Calculated properties

La3Pt7Ga4 (C2/m) / r²SCAN / ε_2^inter(0.5 eV) 66 / ε_2^inter(0.75 eV) 48 / ε_2^inter(1 eV) 33 / ε_2^inter(1.25 eV) 28 / ε_2^inter(1.5 eV) 23 / ε_2^inter(2 eV) 18
trigonal Bi₂Ge₂Te₅ / r2SCAN+rVV10 / B/G 1.45 / longitudinal wave speed c_L 3.08 km/s / speed of sound (transverse waves) 1.85 km/s / Debye-averaged speed of sound 2.04 km/s / Debye temperature T_D 194 K / κ_L,min 0.38 W/(m K)